Calculated properties

LiNiPdSb [P4/nmm, tetragonal] was studied in DFT (PBEsol), where its density equals 8.63 g/cm³ and its states at Fermi level equals 0.46 per eV per atom.